## Ag2Ba4Pd [C2/m]
r2SCAN meta-GGA results
remark: metallic, and in good metals electrons carry most of the heat
bulk/shear modulus ratio: 1.94
longitudinal elastic wave velocity (vl): 2.47 km/s
vt: 1.36 km/s
Debye-averaged speed of sound: 1.52 km/s
Debye temperature θD: 132 K
amorphous limit of the lattice thermal conductivity: 0.25 W/m·K

## Cl4MgPd [P-1]
r2SCAN meta-GGA results
ρ_calc: 3.18 g/cm3
decomposition energy ΔEd (compound minus competing phases): 35 meV per atom
cohesive energy: 3.20 eV atom⁻¹